Calculated properties

Compound & Space group & Method & Result \\
\hline
trigonal In₄NPAs₂ & P3m1 & r2SCAN+SOC & unit cell volume 194.7 Å³; number of atoms in the cell 8; volume per atom 24.34 Å³ \\
trigonal Ba₃Bi₂ZnO₉ & P-3m1 & r2SCAN & conventional cell volume (Z = 1) 222.3 Å³ \\
tetragonal Pb₄SbAsBr₂ & I-4m2 & r2SCAN & volume of the unit cell 526.1 Å³; number of atoms in the cell 16; volume per atom 32.88 Å³ \\
ZB InP & - & r2SCAN & unit-cell volume 205.9 Å³; number of formula units Z 4 \\
tetragonal Ca₃SiO₅ & I4/mcm & r2SCAN & unit cell volume (Z = 4) 437.4 Å³ \\
triclinic BaBO₃ & P1 & SCAN+rVV10 & unit cell volume 151.6 Å³; number of formula units Z 2 \\
rhombohedral BaSrTe₂ & R3m & PBEsol & volume of the conventional unit cell (hexagonal axes) 468.0 Å³; number of formula units Z 3 \\
tetragonal Pd₁₂SnBi₃ & P4/mmm & r2SCAN & volume of the conventional unit cell 271.0 Å³; number of atoms in the cell 16 \\
TaSbS4 & P2/m & r2SCAN+rVV10 & conventional cell volume (Z = 1) 138.2 Å³ \\
orthorhombic CdZnO₂ & C222 & r2SCAN & volume of the unit cell (24 atoms) 331.9 Å³ \\
Cu2InAlO4 & P2/m & r2SCAN & unit-cell volume 94.19 Å³; number of formula units Z 1 \\
hexagonal CsPdCl₃ & P6₃/mmc & PBE & unit cell volume (Z = 2) 286.7 Å³; volume per atom 28.67 Å³ \\
tetragonal Ca₃Sc₂O₆ & I4/mmm & MACE-MPA-0 (machine-learned potential) & conventional cell volume 311.3 Å³; number of formula units Z 2 \\
orthorhombic HfZr₂N₄ & Pnma & r2SCAN & unit cell volume 327.0 Å³; number of formula units Z 4; volume per atom 11.68 Å³ \\
monoclinic Ge₄SSe₃ & Pm & LDA & volume of the unit cell 166.4 Å³; number of formula units Z 1 \\
rhombohedral YTi₂Fe₉ & R-3m & r2SCAN & conventional cell volume (hexagonal axes) 501.1 Å³; number of formula units Z 3 \\